Calculated properties

[GGA-PBEsol] hexagonal TiWC2 (P-6m2, #187): volume = 10.4 Å³/atom
[r2SCAN+U] trigonal Fe2O3 (P3m1, #156): largest atomic moment = 3.96 μB; vs measured: Fe2O3 (hematite, R-3c): ordered moment = 4.9 μB (for Fe, bulk)
[MACE-MPA-0 (machine-learned potential)] tetragonal RuRh (P4/mmm, #123): energy of mixing from Rh and Ru in the Fm-3m structure = 12.04 meV/atom
[r²SCAN] orthorhombic TaW2ReB4 (Pmm2, #25): density = 15.44 g/cm³, cohesive energy = 7.44 eV/atom, states at Fermi level = 0.43 per eV per atom